r²SCAN and r²SCAN+rVV10 predicts that YAlSe3 (Ama2) has a n (E ∥ a) of 2.378, an index of refraction for b-polarized light of 2.094 and a n (E ∥ c) of 2.378.

r²SCAN and r²SCAN+rVV10 predicts that ZnInGaTe2Se2 (P1) has an index of refraction (polarization at polar angle 82° from z, azimuth 4° from x) of 2.757, an index of refraction (polarization at polar angle 55° from z, azimuth 100° from x) of 2.766 and an index of refraction (polarization at polar angle 36° from z, azimuth −97° from x) of 2.857.